First-principles data

Compound  Symmetry  Functional  Cell volume V (6 atoms) [Å³]
rutile vanadium dioxide  No. 136  GGA-PBEsol  57.76